- In3GaSe4 in Pm: SevenNet-0+D3(BJ) (machine-learned potential) conventional cell volume 227.0 Å³, number of atoms in the cell 8
- Mg5Se4Te in I-4m2: LDA unit cell volume (20 atoms) 540.7 Å³, volume per atom 27.03 Å³
- Na2Pb(C2O4)2 in C2/c: r²SCAN unit cell volume 742.8 Å³, number of formula units Z 4
- Cd2Co3O8 in P-1: r2SCAN+U unit cell volume (Z = 1) 140.8 Å³, volume per atom 10.83 Å³
- perovskite TmVO3: r2SCAN+U cell volume 217.8 Å³, number of atoms in the cell 20
- VInO2 in R-3m: HSE06 (remark: doubtful: the cells may be in different spin or electronic states, so their differences needn't come from the stated change) conventional cell volume (hexagonal axes, Z = 3) 155.1 Å³, volume per atom 12.93 Å³
- TiVReOs in F-43m: r²SCAN unit cell volume (Z = 4) 226.7 Å³, volume per atom 14.17 Å³
- KNiO6I in P312: HSE06 conventional cell volume 129.0 Å³, number of atoms in the cell 9
- Ca3BAsO3 in P63/mmc: MACE-MPA-0+D3(BJ) (machine-learned potential) cell volume 259.7 Å³, number of formula units Z 2
- KNaMn2O4 in P2_1/m: r2SCAN+U+rVV10 cell volume 192.0 Å³, number of formula units Z 2
- BaSr2Ca3 in P4/mmm: PBEsol unit cell volume (Z = 1) 281.5 Å³, volume per atom 46.91 Å³
- C46H44N6O2 in P-1: rVV10 volume of the conventional unit cell (Z = 1) 893.7 Å³
- Sr5Ag2Ga2 in Cmce: r²SCAN conventional cell volume (Z = 4) 1205 Å³
- MgAg2ZrSe4 in I-4: PBEsol cell volume 424.7 Å³, number of atoms in the cell 16, volume per atom 26.54 Å³
- Na2Sn(C2O4)2 in C2/c: r²SCAN unit cell volume (60 atoms) 753.0 Å³
- Hf3SnO8 in I-42m: SevenNet-l3i5 (machine-learned potential) cell volume V 275.6 Å³, number of formula units Z 2
- CaFe3O5 in Cmcm: PBEsol (remark: doubtful) unit cell volume (Z = 4) 357.3 Å³
- V2CGa MAX phase: SOGGA11 unit cell volume (Z = 2) 100.1 Å³, volume per atom 12.51 Å³
- cubic perovskite CsHgF3 in Pm-3m: PET-OMat-S (machine-learned potential) volume of the conventional unit cell (5 atoms) 102.0 Å³, volume per atom 20.41 Å³
- SrCu2Ge2 in I4/mmm: r²SCAN cell volume 184.3 Å³, number of formula units Z 2
- FeNbO4 in Cmmm: MACE-MPA-0 (machine-learned potential) (remark: not the ground state) cell volume V (12 atoms) 138.5 Å³
- Al2AmBr8 in P2/c: r2SCAN+rVV10 conventional cell volume (22 atoms) 702.7 Å³
- Ca2Pd3In in R-3m: MACE-MPA-0 (machine-learned potential) volume of the unit cell (hexagonal axes, 18 atoms) 374.8 Å³
- ordered Mg0.2Cd0.2Hg0.6S in R3m: PBEsol unit cell volume (hexagonal axes) 739.4 Å³, number of atoms in the cell 30